Simulation summary

Q: What does DFT-HSE06 give for Ba on Hf's site next to Sc on Hf's site in monoclinic HfO2 (space group P21/c) (remark: the host may rearrange around Ba_Hf–Sc_Hf(0); the host may rearrange around Ba_Hf(0))?
A: The binding energy (positive if they attract) (between neutral defects) is 1.14 eV.

Q: What does DFT-r2SCAN give for Ce$_9$Ni$_{26}$P$_{12}$ (space group P$\bar{6}$m2, no. 187)?
A: The magnetisation is 0.027 T and the spin polarisation at Fermi level is 22 %.

Q: What does r2SCAN+U give for Co$_5$O$_{15}$Sr$_6$ (space group C2, no. 5)?
A: The computed band gap is 1.21 eV.

Task: estimate the r2SCAN+rVV10 result for HIPaS (space group R3m, no. 160).
Answer: magnetisation 0.12 T and spin polarisation at Fermi level 100 %